Computed values

At the DFT-r2SCAN level, LiSnP [#160] shows a computed smallest valence-to-conduction band separation at the same k-point of 1.89 eV.